Simulation summary

DFT-r2SCAN predicts that SrRh2GaGe (P4/nmm) has a resistivity × MFP, worst axis of 23.1 ×10⁻¹⁶ Ω m².